formula  theory  remark  result
orthorhombic SrZrO3 (010)/orthorhombic BaTiO3 (100) stack  r2SCAN+rVV10  -  work of separation 3.10 J/m²; shortest distance across 1.92 Å; interface dipole -2.85 eV
hexagonal GaN (11-20)/cubic MgIn2S4 (100) stack  r2SCAN+rVV10  -  work of separation 1.02 J/m²; shortest distance across 2.10 Å; interface dipole -1.29 eV
tetragonal TiAl (110)/cubic Y3Al5O12 (100) stack  r2SCAN+rVV10  this method failed a lab check: work of separation  work of separation 1.37 J/m²
Pnma FeB(110) on Pnnm CuSe2(101)  r2SCAN+rVV10  -  work of separation 1.62 J/m²; shortest distance across 1.97 Å; contact potential -0.36 eV
hexagonal MoC (11-20)/monoclinic Nb2O5 (100) stack  r2SCAN+rVV10  this method failed a lab check: work of separation  work of separation 2.11 J/m²
Cmcm YSi(111) on R-3c LaCuO3(11-20)  r2SCAN+rVV10  -  work of separation 4.46 J/m²; shortest distance across 1.68 Å; contact potential -2.31 eV
Fm-3m Rh(100) on Fm-3m MgS(100)  r2SCAN+rVV10  this method failed a lab check: work of separation  work of separation 1.64 J/m²
rhombohedral YOF (0001)/orthorhombic Si2N2O (010) stack  r2SCAN+rVV10  -  work of separation 1.32 J/m²; shortest distance across 1.66 Å; interface dipole -1.93 eV
monoclinic Lu2SiO5 (10-1)/cubic ZnTe (110) stack  r2SCAN+rVV10  -  work of separation 0.35 J/m²; shortest distance across 2.03 Å; interface dipole 0.13 eV
cubic ZnS (111)A/rhombohedral SrUO4 (01-12) stack, coincidence cell 2  r2SCAN+rVV10  -  work of separation 1.03 J/m²; shortest distance across 2.02 Å; interface dipole 0.962 eV
trigonal SnSe2 (0001)/rhombohedral RbLaSe2 (0001) stack  r2SCAN+rVV10  -  work of separation 0.281 J/m²; shortest distance across 3.33 Å; interface dipole 2.97 eV
P-3m1 MgCl2(0001) on P-4m2 HgCdTe2(112) [zincblende (110)], fit 2  r2SCAN+rVV10  -  work of separation 0.132 J/m²; shortest distance across 3.63 Å; interface dipole -0.0354 eV
hexagonal SrPd5 (0001)/trigonal TiS2 (0001) stack  r2SCAN+rVV10  this method failed a lab check: work of separation  work of separation 1.99 J/m²
tetragonal In (110)/tetragonal La2BiO2 (101) stack, coincidence cell 4  r2SCAN+rVV10  -  work of separation 0.875 J/m²; shortest distance across 2.27 Å; contact potential 0.934 eV
rhombohedral Bi (0001)/monoclinic Zn2V2O7 (110) stack  r2SCAN+rVV10  this method failed a lab check: work of separation  work of separation 0.407 J/m²
rhombohedral MoS2 (0001)/tetragonal SrWO4 (101) stack  r2SCAN+rVV10  -  work of separation 0.32 J/m²; shortest distance across 2.84 Å; interface dipole 0.27 eV